First-principles data

Calculations on n-type carriers in RuPSe (#14) with r2SCAN + SOC (remark: The undoped crystal's own electrons and holes change the coefficient by 10 μV/K or more up to 10¹⁹ per cm³ at 600 K and up to 10²⁰ at 900 K, and the second set's often at heavier doping and lower temperature too. Those values, of which some even have their sign reversed, hang on the gap, and on giving electrons and holes the same relaxation time. r2SCAN usually makes a gap too narrow. HSE06 gives these bands a gap of 0.81 eV) yield a Seebeck coefficient at 600 K (doping 1e+18 per cm³) of 66 μV/K, a Seebeck coefficient at 600 K (doping 1e+19 per cm³) of -251 μV/K, a Seebeck coefficient at 600 K (doping 1e+20 per cm³) of -263 μV/K and a Seebeck coefficient at 600 K (doping 1e+21 per cm³) of -114 μV/K.
With DFT-r2SCAN, we obtain for CeIrGe3 (#107) a bulk modulus of 111 GPa.
With r2SCAN with HSE06 band edges, we obtain for substitutional lanthanum on the calcium site in CaZrGeO5 (#2) (at the chemical potential limit most favorable to the defect) a formation energy with Fermi level at valence band top (charge +1) of -3.29 eV and a formation energy with Fermi level at valence band top (charge -1) of 6.24 eV.
Calculations on Sr3ZnIn (#63) with DFT-r2SCAN yield an elastic constant (C11) of 48.8 GPa, an elastic constant (C12) of 14.1 GPa, an elastic constant (C13) of 7.3 GPa, an elastic constant (C22) of 32.1 GPa, an elastic constant (C23) of 13.6 GPa and an elastic constant (C33) of 48.8 GPa.
With DFT-r2SCAN, we obtain for SrPdAs (#187) a unscreened plasma energy of free electrons of 4.63 eV, a least unscreened plasma energy over polarisations of 0.62 eV, a lowest plasmon of 12.43 eV, a sunlight absorbed by an opaque piece of 50 % and a width of hyperbolic range of 0.62 eV.
Calculations on KBaSb (#216) with DFT-r2SCAN (remark: doubtful) yield a mean electron mass of 0.25 m_e.
Calculations on CaCoNi (Imma) with r2SCAN + SOC yield an orbital moments (spins along c, Ni) of 0.026 μB and an orbital moments (spins along c, Co) of 0.079 μB.
With PET-OMat-S (machine-learned potential), we obtain for ZnTiN2 (#122) a shear modulus (Hill average) of 56.81 GPa, a Young's modulus (Hill average) of 151.6 GPa, an elastic constant C11 of 199.5 GPa, an elastic constant C12 of 119.8 GPa, an elastic constant C13 of 130.2 GPa and an elastic constant C33 of 210.7 GPa.
With r2SCAN+D3(BJ), we obtain for Nb3Ta2Mo2 (#166) a density of states within about 0.4 eV of the Fermi level of 0.920 states/eV per atom.
Calculations on Zr7Mo (P4/mmm) with PET-OMAD-S (machine-learned potential) yield a shear modulus (Hill average) of 14.60 GPa, a Young's modulus (Hill average) of 41.60 GPa, an elastic constant C11 of 115.4 GPa, an elastic constant C12 of 88.67 GPa, an elastic constant C13 of 80.96 GPa and an elastic constant C33 of 100.0 GPa.
With r2SCAN+rVV10, we obtain for Ba(O2)5 (P4/mmm) a hole mass (in the ab plane) of 2.1 m_e.
Calculations on SiSrOxNy glass (Si:Sr = 62:38, O:N = 63:37) with r2SCAN+rVV10 (remark: a learned potential made the glass; this method failed its lab check; its conductivities tend to be low) yield a Allen-Feldman thermal conductivity at 300 K of 0.686 W/(m K) and a thermal diffusivity at 300 K of 0.352 mm²/s.
With HLE17, we obtain for GeS2 (Fdd2) (+4.5% shear strain between [001] and [010]) a calculated band gap of 2.78 eV. In experiments on unstrained GeS2 (amorphous), the optical gap is 3.07 eV.
With r2SCAN + SOC, we obtain for rucklidgeite (PbBi2Te4) (R-3m) (remark: The undoped crystal's own electrons and holes change the coefficient by 10 μV/K or more up to 10¹⁹ per cm³ at 300 K, up to 10²⁰ at 600 K and up to 10²⁰ at 900 K, and the second set's often at heavier doping and lower temperature too. Those values hang on the gap, and on giving electrons and holes the same relaxation time. r2SCAN usually makes a gap too narrow. HSE06 gives these bands a gap of 0.11 eV) a undoped Seebeck coefficient (300 K) of 12 μV/K, a undoped Seebeck coefficient (600 K) of 51 μV/K and a undoped Seebeck coefficient (900 K) of 44 μV/K.
With DFT-r2SCAN, we obtain for CrB-type YGe (#63) a plasma energy of 3.9 eV, a root mean square Fermi speed of 0.54 ×10⁶ m/s, a coupling weighted logarithmic mean phonon energy of 16 meV, a coupling weighted root mean square phonon energy of 18 meV, a lambda times mean square phonon energy of 100 meV² and a phonon energy below which half of lambda lies of 17 meV.
Calculations on Ti2N (R-3m) (on the lattice of Hf2N) with PBEsol+DMFT yield a largest lasting moment of a d shell in the paramagnet of 0.163 μB, a largest instantaneous moment of a d shell of 1.567 μB and a mass enhancement of the quasiparticles of 1.265.